[DFT (r2SCAN)] pre-perovskite PbTiO₃ (#87), Pb 4f level, reference: lead, in space group 225: EB measured from E_VBM = 136.28 eV, BE shift = -0.62 eV, initial-state core-level shift = -2.18 eV, final-state relaxation component of ΔBE = 1.56 eV
[DFT (r2SCAN)] yttrium cobalt boride (Y₅Co₂B₆) (#166): atomic volume = 15.1 Å³/atom
[DFT (r2SCAN)] Sc-Zn-Bi compound Sc₅Zn₂Bi (#140): imaginary dielectric function ε2 (interband only) at 0.5 eV = 60, imaginary dielectric function ε2 (interband only) at 0.75 eV = 48, imaginary dielectric function ε2 (interband only) at 1 eV = 43, imaginary dielectric function ε2 (interband only) at 1.25 eV = 25, imaginary dielectric function ε2 (interband only) at 1.5 eV = 19, imaginary dielectric function ε2 (interband only) at 2 eV = 10
[DFT (r2SCAN)] blödite-type Na₂Cd(SO₄)₂·4H₂O: B0 = 36 GPa
[DFT (r2SCAN)] magnesium iridium germanide (MgIr₃Ge₂) (#62), (001) face (remark: on (001), O next to Ge and Mg, H to Ir): dissociative chemisorption energy of H₂O with fragments on neighbouring sites at the r²SCAN level = -0.91 eV
[r2SCAN+rVV10] scandium gold oxide (Sc₃AuO) (#74): crystal density = 7.01 g/cm3, ΔE vs. competing phases = -85 meV atom⁻¹, cohesive energy = 5.67 eV atom⁻¹, D(EF) = 0.24 per eV per atom
[DFT (r2SCAN)] Mg3Sc4Al (P4/mmm), (110) surface, 12.3 Å film: mean density of states in a window of roughly ±0.2 eV centred on EF = 1.129 states/eV per atom
[hybrid DFT (HSE06)] ScHf2NbO8 (I-4m2): CBM effective mass = 1.10 m0